Within r²SCAN, MnSe (R-3m) is found to have a distance to the next valence band of its spin of 0.00 eV.

Co₂Tl₃KCl₈ (No. 164) was studied in r²SCAN+U+rVV10, where its distance to the next valence band of its spin equals 0.00 eV.

KNa2CrH6 (P21/c) was studied in r²SCAN, where its distance to the next valence band of its spin equals 0.00 eV and its distance to the valence top of the other spin equals 0.50 eV.

Within r²SCAN+U+rVV10, Ge₂VF₈ (No. 2) is found to have a distance to the next valence band of its spin of 0.16 eV.

Within r²SCAN+U, WVCa₂O₆ (No. 87) is found to have a distance to the next valence band of its spin of 0.01 eV.

CoCaLiF₆ (No. 15) was studied in r²SCAN+U, where its distance to the next valence band of its spin equals 0.08 eV.

Pu₂Tl₃NaSe₆ (No. 12) was studied in r²SCAN+rVV10, where its distance to the next valence band of its spin equals 0.07 eV.

Within r²SCAN+U, MnMg₅O₆ (No. 12) is found to have a distance to the next valence band of its spin of 0.00 eV.

NpCsBr₆ (No. 166) was studied in r²SCAN+rVV10, where its distance to the next valence band of its spin equals 0.23 eV.

UCaRbBr₆ (No. 163) was studied in r²SCAN+U, where its distance to the next valence band of its spin equals 0.00 eV and its distance to the valence top of the other spin equals 2.54 eV.

Within r²SCAN, Na3Mn2SbS6 (C2/m) is found to have a distance to the next valence band of its spin of 0.09 eV.

PuLiKCl₆ (No. 163) was studied in r²SCAN+rVV10, where its distance to the next valence band of its spin equals 0.00 eV.